DFT results

At the r²SCAN level, Zr3Ta3FeGa2 (P-62m) shows an E_hull of 70 meV/atom, a cohesive energy of 6.00 eV atom⁻¹, a D(EF) of 0.70 per eV per atom, an unenhanced Sommerfeld coefficient γ of 14.76 mJ/(mol K²), a calculated density of 10.29 g/cc and a formation energy with SOC of -0.303 eV atom⁻¹.
According to r²SCAN, YScCuAl (F-43m) has an E_hull of 74 meV/atom, a cohesive energy of 4.22 eV atom⁻¹, a D(EF) of 0.65 per eV per atom, an unenhanced Sommerfeld coefficient γ of 6.12 mJ/(mol K²) and a calculated density of 4.53 g/cc.
At the r²SCAN level, ZnPt3Fe2 (P4/mmm) shows an E_hull of 5 meV/atom, a cohesive energy of 5.07 eV atom⁻¹, a D(EF) of 0.46 per eV per atom, an unenhanced Sommerfeld coefficient γ of 6.48 mJ/(mol K²), a calculated density of 15.07 g/cc and a formation energy with SOC of -0.413 eV atom⁻¹.
According to r2SCAN+rVV10, CaSnBi (Cmcm) has an E_hull of 72 meV/atom, a cohesive energy of 3.30 eV atom⁻¹, a D(EF) of 0.50 per eV per atom, an unenhanced Sommerfeld coefficient γ of 3.51 mJ/(mol K²), a calculated density of 7.09 g/cc and a formation energy with SOC of -0.552 eV atom⁻¹.
According to r²SCAN, ZrFe2Ge (Fm-3m) has an E_hull of 348 meV/atom, a cohesive energy of 4.84 eV atom⁻¹, a D(EF) of 0.69 per eV per atom, an unenhanced Sommerfeld coefficient γ of 6.48 mJ/(mol K²) and a calculated density of 8.08 g/cc.
According to r²SCAN, Ga2MgLa2 (P4/mbm) has an E_hull of 55 meV/atom, a cohesive energy of 3.60 eV atom⁻¹, a D(EF) of 1.16 per eV per atom, an unenhanced Sommerfeld coefficient γ of 13.70 mJ/(mol K²) and a calculated density of 5.41 g/cc.
At the r²SCAN level, Pd7Zr (Fm-3m) shows an E_hull of 56 meV/atom, a cohesive energy of 4.73 eV atom⁻¹, a D(EF) of 0.62 per eV per atom, an unenhanced Sommerfeld coefficient γ of 11.76 mJ/(mol K²) and a calculated density of 11.22 g/cc.
According to r²SCAN, In6Ag6Sr (Immm) has an E_hull of 0.0 meV/atom, a cohesive energy of 2.78 eV atom⁻¹, a D(EF) of 0.32 per eV per atom, an unenhanced Sommerfeld coefficient γ of 9.9 mJ/(mol K²) and a calculated density of 8.47 g/cc.